Simulation summary

Within DFT (r2SCAN), the gold silicide AuSi (Cmcm) is found to have a states at Fermi level with spin-orbit coupling of 0.04 per eV per atom.
intermetallic TaNb6Mo (Cmmm) was studied in DFT (r2SCAN), where its states at Fermi level with spin-orbit coupling equals 1.17 per eV per atom.
Within DFT (r2SCAN), intermetallic LaZnSn (P-6m2) is found to have a states at Fermi level with spin-orbit coupling of 0.56 per eV per atom.
the calcium palladium antimonide CaPd5Sb3 (Cmcm) was studied in DFT (r2SCAN), where its states at Fermi level with spin-orbit coupling equals 0.40 per eV per atom.
Within DFT (r2SCAN), the niobium palladium antimonide NbPd14Sb (P4/mmm) is found to have a states at Fermi level with spin-orbit coupling of 0.78 per eV per atom.
Within r2SCAN+rVV10, intermetallic Ba3GaBi (C2/m) is found to have a states at Fermi level with spin-orbit coupling of 0.21 per eV per atom.
AgSb2TeSe3 (R-3m) was studied in r2SCAN+rVV10, where its states at Fermi level with spin-orbit coupling equals 0.40 per eV per atom.
Fe3Cu2P6TeO24 (P1) was studied in r2SCAN+U, where its states at Fermi level with spin-orbit coupling equals 0.30 per eV per atom.